r²SCAN+rVV10 predicts that CsAsPo2 (R-3m, rhombohedral) has a nearest-neighbour bond length d(As–Po) of 3.01 angstrom and a nearest-neighbour bond length d(Cs–Po) of 3.86 angstrom.
PBEsol on HSE06 bands predicts that electrons in 1T-SnSe2 (P-3m1) has a drift mobility at 300 K of 92 cm² V⁻¹ s⁻¹, a μ_w (300 K) of 130 cm² V⁻¹ s⁻¹, a diffusion coefficient D at 300 K of 2.4 cm²/s, a momentum scattering time (300 K) of 18 fs, an acoustic phonon contribution to resistivity (to the nearest 5%) of 10 and a m*_cond(300 K) of 0.35 m₀.
r²SCAN+rVV10 with HSE06 band edges predicts that the ZrS2(0001) (P-3m1)/Ca2Pt3O8(0001) (R-3m) interface has a valence band discontinuity ΔE_v (positive if higher in the film) of -0.15 eV and a conduction band discontinuity ΔE_c (positive if higher in the film) of -1.44 eV.
r²SCAN+rVV10 with HSE06 band edges predicts that the Ca4Bi2O(001) (I4/mmm)/Ar(100) (Fm-3m) interface has a valence band discontinuity ΔE_v (positive if higher in the film) of 8.00 eV and a conduction band discontinuity ΔE_c (positive if higher in the film) of -1.49 eV.
GGA-PBEsol gives CuZn2Si (Pmm2) a formation enthalpy of 0.12 eV/atom.
r²SCAN shifted to the HSE06 gap gives CdSbS2Br (C2/m, monoclinic) a calculated energy difference ΔE (absorption onset minus band gap) of 0.41 eV, an optical absorption edge at 10 μm⁻¹ (direct transitions only) of 3.05 eV, a coefficient of direct absorption for 589 nm light of 0.00 per μm and an ideal solar cell efficiency η (thickness L = 0.5 μm, direct absorption) of 9.4 %.
r²SCAN gives CaFe2(CO3)4 (P-1, triclinic) a volume of 11.1 Å³/atom.
r²SCAN gives Ba11In6O3 (I4/mcm, tetragonal) a ⟨V_Bader⟩(Ba) of 30.6 Å^3, a ⟨V_Bader⟩(In) of 47.2 Å^3 and a ⟨V_Bader⟩(O) of 17.4 Å^3.